InBr (Cmcm) / RPBE (remark: it relaxed far from the starting structure) / unit-cell volume: 406.9 Å³ / number of atoms in the cell: 8 / volume per atom: 50.86 Å³
Zn5SSe4 (I-4) / DFT (LDA) / unit-cell volume (20 atoms): 432.1 Å³ / volume per atom: 21.60 Å³
ZrSiC2 (P4/mmm) / DFT (PBEsol) / unit-cell volume: 44.58 Å³ / number of formula units Z: 1 / volume per atom: 11.14 Å³
H2HfTeO6 (R-3) / PET-MAD-S 1.6 (machine-learned potential) / unit-cell volume (hexagonal axes): 272.3 Å³ / number of atoms in the cell: 30
NaAgIn2Se4 (Ama2) / PET-MAD-S 1.6 (machine-learned potential) / unit-cell volume (32 atoms): 932.6 Å³ / volume per atom: 29.14 Å³
Er2ZnGe3 (Pnma) / DFT (r2SCAN) / unit-cell volume: 486.7 Å³ / number of formula units Z: 4 / volume per atom: 20.28 Å³
CaTiO3 (R3m) / DFT (PBEsol) / unit-cell volume (hexagonal axes, 15 atoms): 172.4 Å³
Ga3Sb2P (Imm2) / DFT (r2SCAN) / unit-cell volume (12 atoms): 308.1 Å³
CsCuTh(CN2)3 (P6_3) / r²SCANh / unit-cell volume (24 atoms): 404.6 Å³
LiMnSi2O6 (C2/c) / r²SCAN+U+rVV10 / unit-cell volume: 408.8 Å³ / number of formula units Z: 4
C8H6CrO4 (P-1) / r²SCAN+rVV10 / unit-cell volume (38 atoms): 414.2 Å³
V3Fe5 (Cmmm) / DFT (r2SCAN) / unit-cell volume (Z = 2): 197.1 Å³
YNi2Ge (P6_3/mmc) / r²SCAN+rVV10 / unit-cell volume: 128.1 Å³ / number of formula units Z: 2
cubic BaF2 / DFT (PBE) / unit-cell volume (12 atoms): 243.7 Å³
Pb3MgSe4 (R-3m) / GFN1-xTB (tight binding) / unit-cell volume (hexagonal axes, 24 atoms): 587.9 Å³
Ti6BiSb (P-6m2) / SevenNet-l3i5 (machine-learned potential) / unit-cell volume (8 atoms): 146.0 Å³ / volume per atom: 18.25 Å³
MoSiC2 (P63mc) / DFT (LDA) / unit-cell volume: 90.21 Å³ / number of atoms in the cell: 8
Ru4B5P (P-6m2) / DFT (r2SCAN) / unit-cell volume: 100.1 Å³ / number of atoms in the cell: 10
Sc3AlB (Pm-3m) / DFT (PBEsol) / unit-cell volume: 97.50 Å³ / number of atoms in the cell: 5 / volume per atom: 19.50 Å³
NiFe (Pm-3m) / DFT (PBEsol) / unit-cell volume: 22.05 Å³ / number of atoms in the cell: 2
HfScW2Mo2 (Imm2) / optB88-vdW / unit-cell volume (12 atoms): 219.2 Å³ / volume per atom: 18.27 Å³
Pb2GeSi (Pmm2) / DFT (LDA) / unit-cell volume: 117.1 Å³ / number of formula units Z: 1
SnPtS4 (Pma2) / DFT (r2SCAN) / unit-cell volume: 529.9 Å³ / number of atoms in the cell: 24 / volume per atom: 22.08 Å³
Co2Pt3Ni2 (I4mm) / hybrid DFT (HSE06) (remark: doubtful: the cell isn't fully relaxed) / unit-cell volume (14 atoms): 187.1 Å³